r²SCAN+rVV10 shifted to the HSE06 gap predicts that Tl2CaGeCl6 (R-3) has an ordinary refractive index at 589 nm of 2.06 and a refractive index at 589 nm for light polarized along c of 2.02. r²SCAN+rVV10 shifted to the HSE06 gap gives Cu2Ge3Te4 (C2/m) a refractive index at 589 nm in a direction 16° from the a axis of 4.76, a refractive index along the b axis at 589 nm of 4.26 and an index of refraction at 589 nm for light polarized 22° from the c-axis of 5.84. r²SCAN+rVV10 shifted to the HSE06 gap predicts that C9H12O4 (P1) has a refractive index at 589 nm in a direction 45° from the a axis of 1.54, an index of refraction at 589 nm for light polarized 37° from the c-axis of 1.62 and a real part of the refractive index at 589 nm with the electric field 3° off the b axis of 1.78. r²SCAN+rVV10 shifted to the HSE06 gap predicts that V2O5 (Pnma) has a refractive index for 589 nm light polarised parallel to the a-axis of 2.39, a refractive index along the b axis at 589 nm of 2.26 and a refractive index at 589 nm for light polarized along c of 2.29. Experiment gives V2O5 (Pmmn) a refractive index of 2.42. r²SCAN+rVV10 shifted to the HSE06 gap predicts that LiH2F3 (Pnma) has a refractive index for 589 nm light polarised parallel to the a-axis of 1.38, a refractive index along the b axis at 589 nm of 1.32 and a refractive index at 589 nm for light polarized along c of 1.37. r²SCAN+U+rVV10 shifted to the HSE06 gap predicts that Fe2O(SO4)2·7H2O (P-1) has a real part of the refractive index at 589 nm with the electric field 33° off the b axis of 1.59, a refractive index at 589 nm in a direction 33° from the a axis of 1.66 and an index of refraction at 589 nm for light polarized 5° from the c-axis of 1.67. r²SCAN shifted to the HSE06 gap gives Ca2PtO4 (Imma) a refractive index for 589 nm light polarised parallel to the a-axis of 2.26, a refractive index along the b axis at 589 nm of 2.03 and a refractive index at 589 nm for light polarized along c of 2.15. r²SCAN+rVV10 shifted to the HSE06 gap predicts that Zr2BrCl5 (Amm2) has a refractive index for 589 nm light polarised parallel to the a-axis of 1.12, a refractive index along the b axis at 589 nm of 1.93 and a refractive index at 589 nm for light polarized along c of 1.97. r²SCAN shifted to the HSE06 gap predicts that Ag2HfF6 (P21/c) has a refractive index along the b axis at 589 nm of 1.54, a refractive index at 589 nm for light polarized along c of 1.54 and a refractive index at 589 nm normal to the bc plane of 1.55. r²SCAN+rVV10 shifted to the HSE06 gap gives C3H6F3O3SSe2 (P-1) an index of refraction at 589 nm for light polarized 45° from the c-axis of 1.71, a refractive index at 589 nm in a direction 45° from the a axis of 2.32 and a real part of the refractive index at 589 nm with the electric field 9° off the b axis of 3.01. r²SCAN shifted to the HSE06 gap gives LiCa2Fe2N3 (C2/c) a refractive index along the b axis at 589 nm of 3.04, an index of refraction at 589 nm for light polarized 43° from the c-axis of 3.13 and a refractive index at 589 nm in a direction 39° from the a axis of 4.06. r²SCAN+rVV10 shifted to the HSE06 gap predicts that In2NbCl6 (P21/c) has an index of refraction at 589 nm for light polarized 5° from the c-axis of 1.95, a refractive index along the b axis at 589 nm of 2.24 and a refractive index at 589 nm nearly normal to the bc plane of 2.50. r²SCAN shifted to the HSE06 gap gives CdZnO2 (Pc) a refractive index at 589 nm in a direction 17° from the a axis of 2.24, a refractive index along the b axis at 589 nm of 2.35 and an index of refraction at 589 nm for light polarized 18° from the c-axis of 2.46. r²SCAN shifted to the HSE06 gap predicts that PdSe (P42/mbc) has an ordinary refractive index at 589 nm of 4.90 and a refractive index at 589 nm for light polarized along c of 4.61. r²SCAN shifted to the HSE06 gap gives AgCoS2 (R-3m) an ordinary refractive index at 589 nm of 3.63 and a refractive index at 589 nm for light polarized along c of 3.61. r²SCAN shifted to the HSE06 gap + spin-orbit coupling predicts that BiCuSF2 (Cmcm) has a refractive index for 589 nm light polarised parallel to the a-axis of 2.61, a refractive index along the b axis at 589 nm of 2.73 and a refractive index at 589 nm for light polarized along c of 2.31. r²SCAN+rVV10 shifted to the HSE06 gap predicts that SbAsTeSe2 (R3m) has an ordinary refractive index at 589 nm of 5.39 and a refractive index at 589 nm for light polarized along c of 6.58. r²SCAN+rVV10 shifted to the HSE06 gap gives C7H4CuN4O3 (P-1) a refractive index at 589 nm in a direction 16° from the a axis of 1.57, an index of refraction at 589 nm for light polarized 29° from the c-axis of 1.92 and a real part of the refractive index at 589 nm with the electric field 29° off the b axis of 2.12. r²SCAN+rVV10 shifted to the HSE06 gap predicts that CsKPb2Cl6 (R3) has an ordinary refractive index at 589 nm of 1.95 and a refractive index at 589 nm for light polarized along c of 1.93. r²SCAN+rVV10 shifted to the HSE06 gap gives SrGdAuTe3 (Cmcm) a refractive index for 589 nm light polarised parallel to the a-axis of 3.49, a refractive index along the b axis at 589 nm of 3.55 and a refractive index at 589 nm for light polarized along c of 3.68. r²SCAN+U shifted to the HSE06 gap gives NaFe(SO4)F·2H2O (P21/m) a refractive index at 589 nm in a direction 36° from the a axis of 1.56, a refractive index along the b axis at 589 nm of 1.57 and an index of refraction at 589 nm for light polarized 12° from the c-axis of 1.57. r²SCAN shifted to the HSE06 gap gives Ag2Hg2Te3O12 (P21/c) a refractive index (589 nm, nearly ⊥ ab plane) of 2.17, a refractive index along the b axis at 589 nm of 2.18 and a refractive index at 589 nm in a direction 5° from the a axis of 2.29. r²SCAN+U shifted to the HSE06 gap gives BeNiGe2O6 (C2/c) a refractive index at 589 nm in a direction 13° from the a axis of 1.80, an index of refraction at 589 nm for light polarized 35° from the c-axis of 1.81 and a refractive index along the b axis at 589 nm of 1.83. r²SCAN+rVV10 shifted to the HSE06 gap gives Cs3InAs2 (Ibam) a refractive index for 589 nm light polarised parallel to the a-axis of 3.30, a refractive index along the b axis at 589 nm of 2.91 and a refractive index at 589 nm for light polarized along c of 3.28.